Calculated properties

compound, symmetry, theory, result
NaLiZnSe2, P3m1, DFT (r2SCAN), density ρ 4.033 g/cm^3; ⟨d_NN⟩ 2.560 Å; unit-cell edge length a 4.133 Å; unit cell dimension c 7.050 Å; Se-site bond distance averaged over the first neighbor shell 2.502 Å
orthorhombic TiSi₂N₄, Pnma, DFT (r2SCAN), density ρ 3.49 g/cm^3; cohesive energy E_c 6.11 eV atom⁻¹
tetragonal CuGa₈, I4/mmm, DFT (r2SCAN), density ρ 6.87 g/cm^3
trigonal InMoN₂, P3̄m1, r2SCAN+rVV10, density ρ 7.67 g/cm^3; energy above the convex hull of competing phases 50 meV/atom; cohesive energy E_c 4.93 eV atom⁻¹; DOS(E_F) 0.18 per eV per atom
orthorhombic ordered Mg₀.₄Cd₀.₂Zn₀.₄Se, Imm2, r2SCAN+rVV10, density ρ 4.56 g/cm^3; energy above the convex hull of competing phases 19 meV/atom; cohesive energy E_c 3.22 eV atom⁻¹
cubic ordered Mg₀.₇₅Zn₀.₂₅Te, P4̄3m, DFT (r2SCAN), density ρ 4.15 g/cm^3; energy above the convex hull of competing phases 15 meV/atom; cohesive energy E_c 2.88 eV atom⁻¹
ScMoN2, P63/mmc, DFT (r2SCAN), density ρ 6.67 g/cm^3; energy above the convex hull of competing phases 100 meV/atom; cohesive energy E_c 6.08 eV atom⁻¹; DOS(E_F) 0.34 per eV per atom
rhombohedral CaAg₂(CO₃)₂, R3̄, DFT (r2SCAN), density ρ 4.54 g/cm^3; energy above the convex hull of competing phases 27 meV/atom; cohesive energy E_c 5.19 eV atom⁻¹